DFT results

Au6Ga2Sr [C2/m] / r2SCAN / volume of the unit cell (Z = 2) 373.1 Å³
FeNi5PdPt [P4/mmm] / r2SCAN / volume of the unit cell (Z = 1) 95.65 Å³
Ba3Bi4Cs4Sr [I-42m] / HSE06 / volume of the unit cell 1313 Å³ / number of formula units Z 2
RbAu3Te2 [P-3m1] / optPBE-vdW (remark: doubtful: it relaxed to a cell whose proportions differ from the given one's by over 8%) / volume of the unit cell 207.4 Å³ / number of atoms in the cell 6
Mo3W4 [R-3m] / HSE06 / volume of the unit cell (hexagonal axes) 328.8 Å³ / number of atoms in the cell 21
CaF2-type CoSi2 / GFN1-xTB (tight binding) / volume of the unit cell 164.2 Å³ / number of atoms in the cell 12
CFe2MnSc [P4/mmm] / PBEsol (remark: doubtful) / volume of the unit cell (Z = 1) 55.84 Å³ / volume per atom 11.17 Å³
ScTe2 [Immm] / SevenNet-l3i5 (machine-learned potential) / volume of the unit cell (Z = 4) 336.2 Å³
P3Pb4Sb [P-3] / r²SCAN+rVV10 / volume of the unit cell (16 atoms) 489.3 Å³
NiO3Zr [R3c] / PBEsol / volume of the unit cell (hexagonal axes, 30 atoms) 330.7 Å³
ILi4N [P4/nmm] / r²SCAN+D3(BJ) / volume of the unit cell (Z = 2) 246.4 Å³
Te3Zr [P21/m] / r²SCAN+rVV10 / volume of the unit cell 237.3 Å³ / number of formula units Z 2
α-CuN3 / vdW-DF-cx / volume of the unit cell (Z = 8) 373.4 Å³
CuFInN [P3m1] / MS2 / volume of the unit cell 60.76 Å³ / number of formula units Z 1
MgCs2SiTeSe3 [Cm] / PBEsol / volume of the unit cell (Z = 2) 514.1 Å³ / volume per atom 32.13 Å³
FeRh2Zn [P4/mmm] / PBEsol / volume of the unit cell (Z = 1) 52.32 Å³ / volume per atom 13.08 Å³